Calculated properties

| formula | symmetry | case | theory | remark | result |
|---|---|---|---|---|---|
| AcLu3O6 | Cm | - | r²SCAN | - | cell volume per atom 14 Å³/atom |
| H interstitial at the NiSi0.5Ge0.5(10-1)/Si0.5Ge0.5(111) interface | - | 1.88 × 10¹⁴ atoms per square centimeter | r²SCAN | an idealized interface; this method failed its lab check | E_seg (relative to bulk Si0.5Ge0.5) -1.54 eV; E_seg (relative to bulk NiSi0.5Ge0.5) -0.71 eV; energy of partitioning from Si0.5Ge0.5 into NiSi0.5Ge0.5 -0.83 eV |
| 1T-Ta2CS2 | P-3m1 | - | r²SCAN+rVV10 | - | rigidity modulus 51.7 GPa; E 127 GPa; Poisson's ratio 0.23; crystallographic density Dx 9.08 g/cc; hydrostatic bulk modulus 59.0 GPa; universal anisotropy index A^U 5.5 |
| BiGa2AlN4 | Ama2 | - | GGA-PBEsol | doubtful: it relaxed to a cell whose proportions differ from the given one's by over 8% | cell volume per atom 13 Å³/atom |
| (001) NiSeS surface | P2_13 | 14.2 Å slab | optB86b-vdW | doubtful: it includes the strain energy of another functional's geometry | surface energy 0.6 J m-2 |
| SrRuO4 | I41/a | neutral Sr vacancy, Sr-rich | r²SCAN | - | ΔEf 8.0 eV |
| ordered Na0.5Li0.5LaTi2O6 | P1 | - | r²SCAN with spin–orbit coupling | - | spin splitting of the valence band 0.00 meV; CB spin splitting 0.00 meV |
| AlPS4 | P-1 | - | HSE | - | calculated minimum direct band gap 3.52 eV; calculated band-gap energy (incl. SOC) 3.42 eV |